Computed values

1. As0.29S0.71 glass: r2SCAN+rVV10 (remark: a learned potential made the glass) harmonic heat capacity (100 K) 0.306 J/(g K), harmonic heat capacity (150 K) 0.393 J/(g K), harmonic heat capacity (200 K) 0.446 J/(g K), harmonic heat capacity (250 K) 0.480 J/(g K), harmonic heat capacity (300 K) 0.501 J/(g K), harmonic heat capacity (400 K) 0.525 J/(g K)
2. Hf0.77La0.18Ba0.05O1.86 glass: r2SCAN+rVV10 (remark: a learned potential made the glass) harmonic heat capacity (500 K) 0.324 J/(g K), harmonic heat capacity (600 K) 0.334 J/(g K)
3. Ta0.72Ga0.17Hf0.11O2.27 glass: r2SCAN+rVV10 (remark: a learned potential made the glass) harmonic heat capacity (100 K) 0.133 J/(g K), harmonic heat capacity (150 K) 0.194 J/(g K), harmonic heat capacity (200 K) 0.241 J/(g K), harmonic heat capacity (250 K) 0.277 J/(g K), harmonic heat capacity (300 K) 0.304 J/(g K), harmonic heat capacity (400 K) 0.340 J/(g K)
4. In0.54Sn0.32Ga0.14Ox glass: r2SCAN+rVV10 (remark: a learned potential made the glass) harmonic heat capacity (100 K) 0.164 J/(g K), harmonic heat capacity (150 K) 0.241 J/(g K), harmonic heat capacity (200 K) 0.300 J/(g K), harmonic heat capacity (250 K) 0.344 J/(g K), harmonic heat capacity (300 K) 0.376 J/(g K), harmonic heat capacity (400 K) 0.416 J/(g K)
5. Si-H glass (27 at.% H, balance Si, 2.090 g/cm3): r2SCAN+rVV10 (remark: a learned potential made the glass) harmonic heat capacity (500 K) 0.983 J/(g K), harmonic heat capacity (600 K) 1.02 J/(g K)
6. silicon boron oxynitride glass (B/(Si+B) = 0.28, N/(N+O) = 0.51): r2SCAN+rVV10 (remark: a learned potential made the glass) harmonic heat capacity (500 K) 1.02 J/(g K), harmonic heat capacity (600 K) 1.10 J/(g K)
7. non-crystalline Zr0.7Ta0.14Si0.16: r²SCAN (remark: a learned potential made the glass) harmonic heat capacity (500 K) 0.261 J/(g K), harmonic heat capacity (600 K) 0.262 J/(g K)
8. amorphous Ti62Ge27Zr11 oxide: r2SCAN+rVV10 (remark: a learned potential made the glass) harmonic heat capacity (100 K) 0.218 J/(g K), harmonic heat capacity (150 K) 0.348 J/(g K), harmonic heat capacity (200 K) 0.452 J/(g K), harmonic heat capacity (250 K) 0.531 J/(g K), harmonic heat capacity (300 K) 0.590 J/(g K), harmonic heat capacity (400 K) 0.669 J/(g K)
9. non-crystalline Fe0.3Co0.28Ni0.22Zr0.2: r²SCAN (remark: a learned potential made the glass) harmonic heat capacity (500 K) 0.378 J/(g K), harmonic heat capacity (600 K) 0.381 J/(g K)
10. Si-C-H-N glass (20 at.% C, 8 at.% H and 8 at.% N, balance Si, 2.433 g/cm3): r2SCAN+rVV10 (remark: a learned potential made the glass) harmonic heat capacity (500 K) 0.955 J/(g K), harmonic heat capacity (600 K) 1.00 J/(g K)
11. silicon magnesium oxynitride glass (Mg/(Si+Mg) = 0.44, N/(N+O) = 0.48): r2SCAN+rVV10 (remark: a learned potential made the glass) harmonic heat capacity (500 K) 1.01 J/(g K), harmonic heat capacity (600 K) 1.07 J/(g K)
12. Ge0.29Se0.71 glass: r2SCAN+rVV10 (remark: a learned potential made the glass) harmonic heat capacity (100 K) 0.214 J/(g K), harmonic heat capacity (150 K) 0.260 J/(g K), harmonic heat capacity (200 K) 0.284 J/(g K), harmonic heat capacity (250 K) 0.296 J/(g K), harmonic heat capacity (300 K) 0.304 J/(g K), harmonic heat capacity (400 K) 0.312 J/(g K)
13. Zn0.47Si0.21Sn0.17W0.15O1.68 glass: r2SCAN+rVV10 (remark: a learned potential made the glass) harmonic heat capacity (100 K) 0.196 J/(g K), harmonic heat capacity (150 K) 0.281 J/(g K), harmonic heat capacity (200 K) 0.347 J/(g K), harmonic heat capacity (250 K) 0.397 J/(g K), harmonic heat capacity (300 K) 0.436 J/(g K), harmonic heat capacity (400 K) 0.489 J/(g K)
14. amorphous Si81Al13B6 oxide: r2SCAN+rVV10 (remark: a learned potential made the glass) harmonic heat capacity (100 K) 0.267 J/(g K), harmonic heat capacity (150 K) 0.419 J/(g K), harmonic heat capacity (200 K) 0.548 J/(g K), harmonic heat capacity (250 K) 0.656 J/(g K), harmonic heat capacity (300 K) 0.747 J/(g K), harmonic heat capacity (400 K) 0.887 J/(g K)
15. amorphous Sn62Zn38 oxide: r2SCAN+rVV10 (remark: a learned potential made the glass) harmonic heat capacity (500 K) 0.472 J/(g K), harmonic heat capacity (600 K) 0.487 J/(g K)
16. Ge0.21Sb0.06Se0.73 glass: r2SCAN+rVV10 (remark: a learned potential made the glass) harmonic heat capacity (500 K) 0.305 J/(g K), harmonic heat capacity (600 K) 0.307 J/(g K)
17. non-crystalline Co–B (90 at.% Co and 10 at.% B): r²SCAN (remark: a learned potential made the glass; some cells are partly ordered) harmonic heat capacity (500 K) 0.442 J/(g K), harmonic heat capacity (600 K) 0.447 J/(g K)
18. In0.63Ga0.29Sn0.08Ox glass: r2SCAN+rVV10 (remark: a learned potential made the glass) harmonic heat capacity (500 K) 0.452 J/(g K), harmonic heat capacity (600 K) 0.465 J/(g K)
19. amorphous As20In18Se62: r2SCAN+rVV10 (remark: a learned potential made the glass) harmonic heat capacity (500 K) 0.290 J/(g K), harmonic heat capacity (600 K) 0.291 J/(g K)
20. non-crystalline Cu–Y (75 at.% Cu and 25 at.% Y): r²SCAN (remark: a learned potential made the glass) harmonic heat capacity (500 K) 0.351 J/(g K), harmonic heat capacity (600 K) 0.353 J/(g K)
21. amorphous Sn61Zn39 oxide: r2SCAN+rVV10 (remark: a learned potential made the glass) harmonic heat capacity (500 K) 0.474 J/(g K), harmonic heat capacity (600 K) 0.488 J/(g K)
22. Ga0.43Sn0.4Zn0.17O1.61 glass: r2SCAN+rVV10 (remark: a learned potential made the glass) harmonic heat capacity (100 K) 0.181 J/(g K), harmonic heat capacity (150 K) 0.270 J/(g K), harmonic heat capacity (200 K) 0.339 J/(g K), harmonic heat capacity (250 K) 0.391 J/(g K), harmonic heat capacity (300 K) 0.430 J/(g K), harmonic heat capacity (400 K) 0.479 J/(g K)
23. silicon oxynitride glass (N/(N+O) = 0.2): r2SCAN+rVV10 (remark: a learned potential made the glass) harmonic heat capacity (500 K) 0.967 J/(g K), harmonic heat capacity (600 K) 1.03 J/(g K)
24. Ge0.29Sb0.34Te0.37 glass: r2SCAN+rVV10 (remark: a learned potential made the glass) harmonic heat capacity (500 K) 0.225 J/(g K), harmonic heat capacity (600 K) 0.226 J/(g K)
25. Zr0.61Sr0.39O1.61 glass: r2SCAN+rVV10 (remark: a learned potential made the glass) harmonic heat capacity (100 K) 0.202 J/(g K), harmonic heat capacity (150 K) 0.296 J/(g K), harmonic heat capacity (200 K) 0.365 J/(g K), harmonic heat capacity (250 K) 0.414 J/(g K), harmonic heat capacity (300 K) 0.448 J/(g K), harmonic heat capacity (400 K) 0.491 J/(g K)
26. silicon boron oxynitride glass (B/(Si+B) = 0.1, N/(N+O) = 0.2): r2SCAN+rVV10 (remark: a learned potential made the glass) harmonic heat capacity (100 K) 0.243 J/(g K), harmonic heat capacity (150 K) 0.394 J/(g K), harmonic heat capacity (200 K) 0.526 J/(g K), harmonic heat capacity (250 K) 0.638 J/(g K), harmonic heat capacity (300 K) 0.734 J/(g K), harmonic heat capacity (400 K) 0.883 J/(g K)
27. amorphous Ta62Zr27Si6Ba5 oxide: r2SCAN+rVV10 (remark: a learned potential made the glass) harmonic heat capacity (500 K) 0.393 J/(g K), harmonic heat capacity (600 K) 0.408 J/(g K)
28. amorphous Fe52Co28Zr20: r²SCAN (remark: a learned potential made the glass; some cells are partly ordered) harmonic heat capacity (100 K) 0.232 J/(g K), harmonic heat capacity (150 K) 0.302 J/(g K), harmonic heat capacity (200 K) 0.336 J/(g K), harmonic heat capacity (250 K) 0.354 J/(g K), harmonic heat capacity (300 K) 0.365 J/(g K), harmonic heat capacity (400 K) 0.376 J/(g K)
29. Hf0.75Nb0.25O2.12 glass: r2SCAN+rVV10 (remark: a learned potential made the glass) harmonic heat capacity (500 K) 0.362 J/(g K), harmonic heat capacity (600 K) 0.375 J/(g K)
30. C-H glass (5 at.% H, balance C, 3.389 g/cm3): r2SCAN+rVV10 (remark: a learned potential made the glass; the glass is under strong stress) harmonic heat capacity (500 K) 1.17 J/(g K), harmonic heat capacity (600 K) 1.38 J/(g K)
31. In0.62Al0.16Ga0.15Sn0.07O1.54 glass: r2SCAN+rVV10 (remark: a learned potential made the glass) harmonic heat capacity (100 K) 0.172 J/(g K), harmonic heat capacity (150 K) 0.255 J/(g K), harmonic heat capacity (200 K) 0.320 J/(g K), harmonic heat capacity (250 K) 0.369 J/(g K), harmonic heat capacity (300 K) 0.405 J/(g K), harmonic heat capacity (400 K) 0.451 J/(g K)
32. Cu0.56B0.22P0.22 glass: r²SCAN (remark: a learned potential made the glass) harmonic heat capacity (100 K) 0.274 J/(g K), harmonic heat capacity (150 K) 0.359 J/(g K), harmonic heat capacity (200 K) 0.413 J/(g K), harmonic heat capacity (250 K) 0.448 J/(g K), harmonic heat capacity (300 K) 0.472 J/(g K), harmonic heat capacity (400 K) 0.502 J/(g K)